- CrO4Sr2 (No. 62): r2SCAN+U total spin moment 2.00 μB per formula unit
- Cs2I6LiV (No. 164): optB86b-vdW (remark: other calculations of this phase find no net moment) total spin moment 2.0 μB per formula unit
- Mo2O8Th (No. 126): DFT (r2SCAN) total spin moment 0.00 μB per formula unit
- L10 FeNi (No. 123): PW91 total spin moment 3.25 μB per formula unit
- CdCl4Co (No. 12): rev-vdW-DF2 (remark: other calculations of this phase find no net moment) total spin moment 3.0 μB per formula unit
- AlPt8 (No. 12): DFT (r2SCAN) total spin moment 0.00 μB per formula unit
- H6IrMg2 (No. 225): DFT (r2SCAN) total spin moment 0.00 μB per formula unit
- Co2GeSn2 (No. 164): DFT (r2SCAN) total spin moment 0.00 μB per formula unit
- ZnIn2GeP4 (I-42m): DFT (r2SCAN) total spin moment 0.00 μB per formula unit
- LaPtTe (No. 62): DFT (r2SCAN) total spin moment 0.00 μB per formula unit
- YV2Si2 (I4/mmm): DFT (r2SCAN) total spin moment 0.00 μB per formula unit
- Ca2Pt2Si (C2/c): r2SCAN+rVV10 total spin moment 0.00 μB per formula unit
- As2BaFe2 (No. 139): DFT (r2SCAN) total spin moment 0.00 μB per formula unit
- AuNi9Sn2 (No. 123): DFT (r2SCAN) (remark: another spin order may be lower) total spin moment 2.55 μB per formula unit
- BaLaMgO6Ru (No. 82): DFT (r2SCAN) total spin moment 0.00 μB per formula unit
- FeO6V2 (No. 15): r2SCAN+U total spin moment 0.00 μB per formula unit
- FeMoO4F (C2/c): PBE+U total spin moment 0.00 μB per formula unit
- FeO4Zn3 (No. 21): r2SCAN+U total spin moment 0.00 μB per formula unit
- huntite-type B4Ga3GdO12: DFT (PBE) total spin moment 7.0 μB per formula unit
- CuNiO7V2 (No. 9): hybrid DFT (HSE06) (remark: another spin order may be lower) total spin moment 3.00 μB per formula unit
- HfMnSb2 (No. 164): DFT (PBEsol) total spin moment 3.23 μB per formula unit
- Ce2Ir6Ge (R-3m): DFT (PBE) total spin moment 0.00 μB per formula unit
- CsLuO2 (No. 166): DFT (r2SCAN) total spin moment 0.00 μB per formula unit
- Li2Mn3O8Te (No. 186): DFT (r2SCAN) (remark: another spin order may be lower) total spin moment 13.01 μB per formula unit
- AgAu4Cs2Rb3 (No. 166): r2SCAN+rVV10 total spin moment 0.00 μB per formula unit
- TiP-type AsZr: DFT (r2SCAN) total spin moment 0.00 μB per formula unit
- Co3Nb (No. 186): PBE+D3 total spin moment 1.93 μB per formula unit
- infinite-layer CaCuO2: r2SCAN+rVV10 total spin moment 0.00 μB per formula unit
- Cs3Cr2Se4 (C2/c): r2SCAN+rVV10 total spin moment 7.00 μB per formula unit
- Br3Fe (No. 148): HSE03 total spin moment 0.00 μB per formula unit
- beta-GeS2: r2SCAN+rVV10 total spin moment 0.00 μB per formula unit
- Ba2LaO6Ru (No. 225): SOGGA (remark: not the ground state) total spin moment 2.98 μB per formula unit